## In₂Al₃P₄Sb in R3m, no. 160
DFT-PBEsol results
conventional cell volume (hexagonal axes): 721.3 Å³
number of formula units Z: 3

## AuGaCl₄ in C2/m, no. 12
MACE-MPA-0+D3(BJ) (machine-learned potential) results
conventional cell volume (12 atoms): 302.6 Å³

## AgScIrPt in F-43m, no. 216
r²SCAN+rVV10 results
conventional cell volume (16 atoms): 259.4 Å³

## MnNi₂Co in P3m1, no. 156
MEAM (force field) results
conventional cell volume (4 atoms): 45.14 Å³
volume per atom: 11.29 Å³